* δ-TiN: r2SCAN with the coupling to phonons Sommerfeld constant γ from r2SCAN 3.36 mJ/(mol K²); vs experiment: Sommerfeld coefficient 3.3 mJ/(mol K²) (B1, low-temperature specific heat)